Simulation summary

Q: What does r2SCAN give for Ca2Pd3O8 in R-3m?
A: The electron density of states mass is 6.0 m_e, the effective density of conduction states at 300 K is 3.7e+20 per cm³, the distance to the next conduction band is 0.33 eV, the hole mass is 5.3 m_e, the hole density of states mass is 5.4 m_e and the effective density of valence states at 300 K is 3.1e+20 per cm³.

Q: What does r2SCAN+rVV10 give for Tl2PdICl3 in Amm2, #38?
A: The electron density of states mass is 0.93 m_e, the effective density of conduction states at 300 K is 2.3e+19 per cm³, the distance to the next conduction band is 2.73 eV, the hole mass is 0.61 m_e, the hole density of states mass is 0.59 m_e and the effective density of valence states at 300 K is 1.1e+19 per cm³.

Task: estimate the r2SCAN result for orthorhombic cesium aluminum hydride.
Answer: electron density of states mass 2.4 m_e, effective density of conduction states at 300 K 9.1e+19 per cm³, distance to the next conduction band 0.00 eV, hole mass 5.3 m_e, hole density of states mass 12 m_e and effective density of valence states at 300 K 1.1e+21 per cm³

Q: What does r2SCAN+rVV10 give for Cs3Na2I3Br2 in I4/mmm, #139?
A: The electron density of states mass is 0.35 m_e, the effective density of conduction states at 300 K is 5.2e+18 per cm³, the distance to the next conduction band is 0.50 eV, the hole mass is 2.5 m_e, the hole density of states mass is 5.1 m_e and the effective density of valence states at 300 K is 2.9e+20 per cm³.

Task: estimate the r2SCAN result for SnRuSbO6 in P42nm, #102.
Answer: electron density of states mass 0.34 m_e, effective density of conduction states at 300 K 4.9e+18 per cm³, distance to the next conduction band of its spin 0.33 eV, hole mass 3.7 m_e, hole density of states mass 6.3 m_e and effective density of valence states at 300 K 3.9e+20 per cm³

Q: What does r2SCAN+rVV10 give for Suzuki-phase Na6MgBr8?
A: The electron density of states mass is 0.33 m_e, the effective density of conduction states at 300 K is 4.9e+18 per cm³, the distance to the next conduction band is 1.22 eV, the hole mass is 3.0 m_e, the hole density of states mass is 9.0 m_e and the effective density of valence states at 300 K is 6.7e+20 per cm³.

Task: estimate the r2SCAN+rVV10 result for BaAgAsS3 in C2/m, #12.
Answer: electron density of states mass 0.65 m_e, effective density of conduction states at 300 K 1.3e+19 per cm³, distance to the next conduction band 0.35 eV, hole mass 1.3 m_e, hole density of states mass 2.5 m_e and effective density of valence states at 300 K 1e+20 per cm³

Task: estimate the r2SCAN+rVV10 result for C13H8ClCuN5O in P21/m, #11.
Answer: electron density of states mass 24 m_e, effective density of conduction states at 300 K 2.9e+21 per cm³, distance to the next conduction band of its spin 0.46 eV, hole density of states mass 17 m_e, effective density of valence states at 300 K 1.8e+21 per cm³ and distance to the next valence band of its spin 0.22 eV

Q: What does r2SCAN give for LiGeSbO5 in C2/c, #15?
A: The electron density of states mass is 0.42 m_e, the effective density of conduction states at 300 K is 6.7e+18 per cm³, the distance to the next conduction band is 2.76 eV, the hole mass is 3.2 m_e, the hole density of states mass is 3.4 m_e and the effective density of valence states at 300 K is 1.6e+20 per cm³.

Task: estimate the r2SCAN result for HoAlO3 in Pnma.
Answer: electron density of states mass 2.6 m_e, effective density of conduction states at 300 K 1e+20 per cm³, distance to the next conduction band 0.12 eV, hole mass 2.2 m_e, hole density of states mass 2.6 m_e and effective density of valence states at 300 K 1.1e+20 per cm³

Task: estimate the r2SCAN result for KPd2F5 in Pnma, #62.
Answer: electron density of states mass 16 m_e, effective density of conduction states at 300 K 1.6e+21 per cm³, distance to the next conduction band of its spin 0.00 eV, hole mass 2.4 m_e, hole density of states mass 5.1 m_e and effective density of valence states at 300 K 2.9e+20 per cm³

Task: estimate the r2SCAN+rVV10 result for C6H6BiCl4N3 in P-1, #2.
Answer: electron density of states mass 7.6 m_e, effective density of conduction states at 300 K 5.2e+20 per cm³, distance to the next conduction band 0.06 eV, hole mass 6.5 m_e, hole density of states mass 6.9 m_e and effective density of valence states at 300 K 4.6e+20 per cm³

Task: estimate the r2SCAN+U result for VMoF6 in R-3, #148.
Answer: electron density of states mass 13 m_e, effective density of conduction states at 300 K 1.2e+21 per cm³, distance to the next conduction band of its spin 1.66 eV, distance to the conduction bottom of the other spin 1.29 eV, hole mass 6.8 m_e and hole density of states mass 13 m_e

Q: What does r2SCAN give for Na8SnP4 in Fd-3m, #227?
A: The electron density of states mass is 0.21 m_e, the effective density of conduction states at 300 K is 2.4e+18 per cm³, the distance to the next conduction band is 0.62 eV, the hole mass is 2.9 m_e, the hole density of states mass is 11 m_e and the effective density of valence states at 300 K is 8.5e+20 per cm³.

Task: estimate the r2SCAN result for PIO4 in C2/c, #15.
Answer: electron density of states mass 1.6 m_e, effective density of conduction states at 300 K 5.3e+19 per cm³, distance to the next conduction band 0.59 eV, hole mass 2.6 m_e, hole density of states mass 4.0 m_e and effective density of valence states at 300 K 2e+20 per cm³

Task: estimate the r2SCAN result for NdMoO4Cl in Pbam, #55.
Answer: electron density of states mass 3.6 m_e, effective density of conduction states at 300 K 1.7e+20 per cm³, distance to the next conduction band 0.00 eV, hole mass 2.0 m_e, hole density of states mass 5.9 m_e and effective density of valence states at 300 K 3.6e+20 per cm³

Q: What does r2SCAN+U give for Li2CoO3 in C2/m?
A: The electron density of states mass is 7.2 m_e, the effective density of conduction states at 300 K is 4.8e+20 per cm³, the distance to the next conduction band of its spin is 0.15 eV, the hole mass is 3.4 m_e, the hole density of states mass is 3.6 m_e and the effective density of valence states at 300 K is 1.7e+20 per cm³.

Q: What does r2SCAN give for Ba2ZnAlF9 in Pnma, #62?
A: The electron density of states mass is 0.56 m_e, the effective density of conduction states at 300 K is 1.1e+19 per cm³, the distance to the next conduction band is 0.22 eV, the hole mass is 9.7 m_e, the hole density of states mass is 16 m_e and the effective density of valence states at 300 K is 1.6e+21 per cm³.

Task: estimate the r2SCAN+rVV10 result for LiCuIn2Te4 in I-4, #82.
Answer: electron density of states mass 0.13 m_e, effective density of conduction states at 300 K 1.2e+18 per cm³, distance to the next conduction band 0.77 eV, hole mass 0.64 m_e, hole density of states mass 1.9 m_e and effective density of valence states at 300 K 6.7e+19 per cm³

Task: estimate the r2SCAN result for Ca2MgAl2Si3O12 in P1, #1.
Answer: electron density of states mass 0.46 m_e, effective density of conduction states at 300 K 7.8e+18 per cm³, distance to the next conduction band 1.71 eV, hole mass 13 m_e, hole density of states mass 20 m_e and effective density of valence states at 300 K 2.3e+21 per cm³

Task: estimate the r2SCAN+rVV10 result for C10H12N2O5S in P21, #4.
Answer: electron density of states mass 3.4 m_e, effective density of conduction states at 300 K 1.6e+20 per cm³, distance to the next conduction band 0.04 eV, hole mass 3.3 m_e, hole density of states mass 9.0 m_e and effective density of valence states at 300 K 6.8e+20 per cm³

Task: estimate the r2SCAN+rVV10 result for CaMgAsBr in R-3m, #166.
Answer: electron density of states mass 1.4 m_e, effective density of conduction states at 300 K 4.2e+19 per cm³, distance to the next conduction band 0.46 eV, hole mass 1.2 m_e, hole density of states mass 2.8 m_e and effective density of valence states at 300 K 1.2e+20 per cm³

Q: What does r2SCAN+U give for Ba2Nb3WO12 in R-3m?
A: The electron density of states mass is 1.3 m_e, the effective density of conduction states at 300 K is 3.5e+19 per cm³, the distance to the next conduction band of its spin is 0.00 eV, the hole mass is 16 m_e, the hole density of states mass is 16 m_e and the effective density of valence states at 300 K is 1.5e+21 per cm³.

Task: estimate the r2SCAN+rVV10 result for C18H18CuN8O16 in P-1.
Answer: electron density of states mass 9.6 m_e, effective density of conduction states at 300 K 7.4e+20 per cm³, distance to the next conduction band of its spin 0.29 eV, distance to the conduction bottom of the other spin 0.30 eV, hole mass 5.9 m_e and hole density of states mass 3.2 m_e

Q: What does r2SCAN+U give for FeP4O12 in P21, #4?
A: The electron density of states mass is 12 m_e, the effective density of conduction states at 300 K is 1e+21 per cm³, the distance to the next conduction band of its spin is 0.00 eV, the hole mass is 14 m_e, the hole density of states mass is 8.6 m_e and the effective density of valence states at 300 K is 6.3e+20 per cm³.

Task: estimate the r2SCAN+rVV10 result for C14H9IN4O2 in P21, #4.
Answer: electron density of states mass 8.4 m_e, effective density of conduction states at 300 K 6.1e+20 per cm³, distance to the next conduction band 0.00 eV, hole mass 2.6 m_e, hole density of states mass 3.0 m_e and effective density of valence states at 300 K 1.3e+20 per cm³

Task: estimate the r2SCAN+rVV10 result for CsRuCl6 in R-3m, #166.
Answer: electron density of states mass 22 m_e, effective density of conduction states at 300 K 2.6e+21 per cm³, distance to the next conduction band of its spin 0.02 eV, hole mass 2.0 m_e, hole density of states mass 2.1 m_e and effective density of valence states at 300 K 7.4e+19 per cm³

Q: What does r2SCAN give for Rb2LiBiF6 in Fm-3m?
A: The electron density of states mass is 7.4 m_e, the effective density of conduction states at 300 K is 5e+20 per cm³, the distance to the next conduction band is 0.00 eV, the hole mass is 3.0 m_e, the hole density of states mass is 8.9 m_e and the effective density of valence states at 300 K is 6.7e+20 per cm³.

Q: What does r2SCAN give for Fr3Mg2H7 in I4/mmm, #139?
A: The electron density of states mass is 1.2 m_e, the effective density of conduction states at 300 K is 3.3e+19 per cm³, the distance to the next conduction band is 1.00 eV, the hole mass is 1.2 m_e, the hole density of states mass is 3.5 m_e and the effective density of valence states at 300 K is 1.6e+20 per cm³.

Task: estimate the r2SCAN+U result for Co2FeF6 in P42/mnm, #136.
Answer: electron density of states mass 34 m_e, effective density of conduction states at 300 K 5e+21 per cm³, distance to the next conduction band of its spin 0.09 eV, hole density of states mass 25 m_e, effective density of valence states at 300 K 3.1e+21 per cm³ and distance to the next valence band of its spin 1.12 eV

Task: estimate the r2SCAN result for LiAg2PS4 in I-4.
Answer: electron density of states mass 0.35 m_e, effective density of conduction states at 300 K 5.1e+18 per cm³, distance to the next conduction band 0.54 eV, hole mass 1.2 m_e, hole density of states mass 2.8 m_e and effective density of valence states at 300 K 1.2e+20 per cm³

Q: What does r2SCAN+rVV10 give for ordered AgI0.75Br0.25 in I-42m, #121?
A: The electron density of states mass is 0.21 m_e, the effective density of conduction states at 300 K is 2.4e+18 per cm³, the distance to the next conduction band is 2.26 eV, the hole mass is 0.92 m_e, the hole density of states mass is 2.3 m_e and the effective density of valence states at 300 K is 8.7e+19 per cm³.